Calculated properties

Compound; Symmetry; Method; Sommerfeld constant [mJ/(mol K²)]
ScCoH3; Cmcm; PBEsol+DMFT; 4.575
trigonal Ca3TaTi2O9; P-3m1; PBEsol+DMFT; 10.71